Calculated properties

Q: What does r2SCAN0 give for MgCu2 (Fd-3m)?
A: The volume of the unit cell (Z = 8) is 344.6 Å³ and the volume per atom is 14.36 Å³.